Computed values

- In2W3O12 (space group Pbcn): HSE06 calculated bandgap 6.15 eV
- Rh3CuAl4 (space group Pmmm, no. 47): r2SCAN calculated bandgap 0.00 eV
- PbSnS2 (space group Pmc2_1, no. 26): r2SCAN+rVV10 shear modulus 21 GPa, Young's modulus 54 GPa
- Be2PO3N (space group P21/m): HSE06 calculated lowest direct bandgap 6.75 eV
- Na2LaTmTe4 (space group P2/m, no. 10): r2SCAN+rVV10 shifted to the HSE06 gap long-wavelength refractive index 2.60, electronic contribution to the dielectric constant 6.78, n(589 nm) 2.94, long-wavelength birefringence 0.166, Δn at 589 nm 0.294, direct absorption edge (α = 1 μm⁻¹) 2.69 eV
- SrZrPd2 (space group P4/mmm), -1.5% biaxial strain in the (001) plane, other dimensions held: PBEsol+SOC mean density of states in a window of roughly ±0.2 eV centred on EF 0.670 states/eV per atom
- SrCaMnTiO6 (space group P4mm, no. 99): r2SCAN+U effective mass of holes in the a–b plane 1.1 m₀, hole effective mass along c 30 m₀
- amorphous Sb24Ge17Si15Se44: a learned potential mass per unit volume 4.406 g/cm³, total atom concentration 32.949 atoms/nm³, average coordination number 2.963